Simulation summary

[r2SCAN] α-Rh2As, (100) facet: work function = 4.8 eV
[r2SCAN] intermetallic LaNiGa2 (Cmmm), (001) facet, Ni2Ga3-terminated, with La2Ga beneath: work function = 4.5 eV
[r2SCAN] zirconium oxide (Zr3O) (R-3c), (0001) facet, terminated by a half layer of O, with 3 Zr beneath: work function = 4.1 eV
[r2SCAN] ordered CoGa0.25Al0.75 (Pmmm), (011) facet, CoAl-terminated, with CoAl and CoAl beneath: work function = 4.2 eV
[r2SCAN+rVV10] KBaCu2Sb2 (P-3m1), (10-12) surface: work function = 3.8 eV
[r2SCAN] intermetallic PdAu4In2 (Cmmm), (221) facet, PdAu4In2-terminated, with PdAu4In2 beneath: work function = 4.7 eV
[r2SCAN] Heusler ScPd2In (Fm-3m), (100) surface, ending in ScIn over 2 Pd: work function = 3.7 eV
[r2SCAN] zirconium tungsten vanadium carbide (Zr2WVC4) (R3m), (11-20) facet, 6.3 Å thick: work function = 3.6 eV
[r2SCAN] rhodium tantalum oxide (RhTaO4) (Cmmm), (010) facet: work function = 5.5 eV
[GAM] intermetallic TiTaMoAl (P4mm), (110) facet, 6.9 Å thick: work function = 4.6 eV
[r2SCAN] gadolinium iron silicide (GdFe2Si2) (I4/mmm), (001) facet, terminated by a half layer of Gd, with Si beneath: work function = 2.4 eV
[r2SCAN] rocksalt ScS (Fm-3m), (100) facet: work function = 2.7 eV